Simulation summary

vanadium(III) oxide bromide (space group Pmmn, no. 59) was studied in PBE+D3(BJ) (remark: other calculations of this phase find no net moment), where its magnetic moment equals 2.00 μB per formula unit.